Simulation summary

With HSE06 + spin-orbit coupling, we obtain for the In0.1875Al0.5625Ga0.25As0.9375Sb0.0625–germanium heterointerface (substrate: Ge(110)) a VBO (first layer relative to the second layer) of -0.684 eV, a calculated energy gap of the first layer of 1.538 eV and a calculated energy gap of the second layer of 0.716 eV.

Calculations on the indium antimonide–Mg0.9375Cd0.0625Te heterointerface (substrate: InSb(110)) with HSE06 + spin-orbit coupling yield a VBO (first layer relative to the second layer) of 1.443 eV, a calculated energy gap of the first layer of 0.077 eV and a calculated energy gap of the second layer of 2.736 eV.

Calculations on the β-Ga0.5Al1.5O3–β-Al1.25In0.25Ga0.5O3 heterointerface (substrate: β-Ga0.5Al1.5O3(010)) with a dielectric-dependent hybrid + spin-orbit coupling (remark: this method failed a lab check: barrier for holes) yield a VBO (first layer relative to the second layer) of 0.016 eV.

With a dielectric-dependent hybrid + spin-orbit coupling, we obtain for the BaSn0.25Hf0.75O3–lanthanum indate heterointerface (substrate: LaInO3(001)) a VBO (first layer relative to the second layer) of -0.418 eV, a calculated energy gap of the first layer of 6.044 eV and a calculated energy gap of the second layer of 4.780 eV.

With a dielectric-dependent hybrid + spin-orbit coupling, we obtain for the KNb0.75Ta0.25O3–LaSc0.75Ga0.25O3 heterointerface (substrate: LaSc0.75Ga0.25O3(001)) a VBO (first layer relative to the second layer) of 0.175 eV, a calculated energy gap of the first layer of 2.980 eV and a calculated energy gap of the second layer of 6.390 eV.

With a dielectric-dependent hybrid + spin-orbit coupling, we obtain for the β-Ga1.5Al0.5O3–β-Al0.25In0.25Ga1.5O3 heterointerface (substrate: β-Al0.25In0.25Ga1.5O3(010)) (remark: this method failed a lab check: barrier for holes) a VBO (first layer relative to the second layer) of 0.078 eV.

With a dielectric-dependent hybrid + spin-orbit coupling, we obtain for the potassium niobate–Bi0.5La0.5ScO3 heterointerface (substrate: KNbO3(001)) a VBO (first layer relative to the second layer) of -0.748 eV, a calculated energy gap of the first layer of 2.889 eV and a calculated energy gap of the second layer of 3.820 eV.

With a dielectric-dependent hybrid + spin-orbit coupling, we obtain for the β-Ga1.75Al0.25O3–β-Al1.25In0.5Ga0.25O3 heterointerface (substrate: β-Al1.25In0.5Ga0.25O3(−201)) (remark: this method failed a lab check: barrier for holes) a VBO (first layer relative to the second layer) of -0.052 eV.

With a dielectric-dependent hybrid + spin-orbit coupling, we obtain for the β-In0.5Al0.5GaO3–β-In0.25Al0.75GaO3 heterointerface (substrate: β-Ga2O3(001)) (remark: this method failed a lab check: barrier for holes) a VBO (first layer relative to the second layer) of 0.198 eV.

With HSE06 + spin-orbit coupling, we obtain for the Sn0.125Ge0.875–Ge0.84375Si0.15625 heterointerface (substrate: Ge(001)) a VBO (first layer relative to the second layer) of 0.352 eV and a calculated energy gap of the second layer of 0.844 eV.